formula; space group; theory; reflectance at a wavelength of 450 nm [%]; reflectance at a wavelength of 550 nm [%]; reflectance at a wavelength of 633 nm [%]; reflectance at a wavelength of 650 nm [%]
LiSbPo2; C2/c; r2SCAN+rVV10; 66; 70; 63; 62
Y3Pd7Ge4; C2/m; r2SCAN; 48; 49; 51; 52